DFT results

Within DFT (PBEsol), Sn3HfO8 (#47) is found to have a unit cell volume of 130.7 Å³ and a number of atoms in the cell of 12. Hf2Y3Ge3 (#193) was studied in r2SCAN meta-GGA, where its unit cell volume (16 atoms) equals 356.2 Å³. InAuPd2 (#131) was studied in r2SCAN meta-GGA, where its unit cell volume (Z = 4) equals 269.1 Å³. Within r²SCAN+rVV10, ZnSr2As2 (#72) is found to have a unit cell volume of 531.2 Å³ and a number of atoms in the cell of 20. Within PET-OMAD-S (machine-learned potential), ScIrSn (F-43m) is found to have a unit cell volume of 249.5 Å³ and a number of formula units Z of 4. Within r2SCAN meta-GGA, CaLi4P2 (#166) is found to have a unit cell volume (hexagonal axes) of 347.8 Å³ and a number of formula units Z of 3. Within r2SCAN meta-GGA, Ag2MgGeO4 (#82) is found to have a unit cell volume of 219.7 Å³ and a number of atoms in the cell of 16. Within PET-OMat-S (machine-learned potential), MgAgRbCl4 (#107) is found to have a unit cell volume of 397.6 Å³ and a number of formula units Z of 2. ReWS2Se2 (#187) was studied in DFT-LDA, where its unit cell volume equals 111.0 Å³, its number of atoms in the cell equals 6 and its volume per atom equals 18.50 Å³. Al3GaP3As (#6) was studied in GFN1-xTB (tight binding), where its unit cell volume equals 173.5 Å³ and its number of formula units Z equals 1. CoMoGe4 (#26) was studied in r2SCAN meta-GGA, where its unit cell volume (12 atoms) equals 177.6 Å³. InAlSb2 (#216) was studied in DFT-LDA, where its unit cell volume (64 atoms) equals 1962 Å³ and its volume per atom equals 30.65 Å³. AsP3S6 (#2) was studied in HSE06+D3, where its unit cell volume (20 atoms) equals 424.2 Å³. Within r2SCAN meta-GGA, InGd (#221) is found to have a unit cell volume (2 atoms) of 54.43 Å³. TiC2 (C2/c) was studied in r2SCAN meta-GGA, where its unit cell volume (Z = 4) equals 120.0 Å³. FeNb4Ta (#12) was studied in PET-OMat-S (machine-learned potential), where its unit cell volume (Z = 2) equals 205.1 Å³ and its volume per atom equals 17.09 Å³. Within HSE06 hybrid DFT, Pd4Hf3Si4 (#71) is found to have a unit cell volume (22 atoms) of 348.6 Å³. Cu2ScMg (#194) was studied in r²SCAN+rVV10, where its unit cell volume equals 131.0 Å³, its number of atoms in the cell equals 8 and its volume per atom equals 16.38 Å³. germanium telluride (#216) was studied in PW91, where its unit cell volume (Z = 4) equals 307.1 Å³. Au3InO2 (#51) was studied in r2SCAN meta-GGA, where its unit cell volume equals 230.9 Å³ and its number of formula units Z equals 2. Within r²SCAN+rVV10, SrBa4O5 (#87) is found to have a unit cell volume of 403.6 Å³ and a number of atoms in the cell of 20. Within PBE+U, potassium manganese phosphate (#2) is found to have a unit cell volume of 444.4 Å³ and a number of formula units Z of 4. Within optB88-vdW, tin monosulfide (#156) (remark: doubtful: it relaxed to a cell whose proportions differ from the given one's by over 8%) is found to have a unit cell volume (Z = 1) of 54.99 Å³. Within HSE06 hybrid DFT, Pd4Ni (C2/m) is found to have a unit cell volume of 144.5 Å³ and a number of atoms in the cell of 10. Zr2Ge (#140) was studied in TM, where its unit cell volume (12 atoms) equals 236.3 Å³. Within r²SCAN+rVV10, Sn2AgBaS4 (#63) is found to have a unit cell volume of 780.8 Å³ and a number of atoms in the cell of 32. TaBiYKO6 (#99) was studied in PET-OMat-S (machine-learned potential) (remark: doubtful: this method may have relaxed the cell to another structure than the given one), where its unit cell volume (Z = 1) equals 178.7 Å³. Within r2SCAN meta-GGA, YBCO-124 (Ba2YCu4O8) is found to have a unit cell volume (30 atoms) of 402.9 Å³. Within r2SCAN meta-GGA, potassium tetrafluorogallate (#36) is found to have a unit cell volume (24 atoms) of 343.7 Å³. Rh2MgSi (#225) was studied in DFT (PBEsol), where its unit cell volume equals 209.4 Å³ and its number of formula units Z equals 4. Within DFT (PBEsol), Zn2Pb3S3Se2 (#160) is found to have a unit cell volume (hexagonal axes) of 858.0 Å³ and a number of formula units Z of 3. GaIn7As8 (#25) was studied in DFT (PBEsol), where its unit cell volume equals 440.5 Å³, its number of formula units Z equals 1 and its volume per atom equals 27.53 Å³.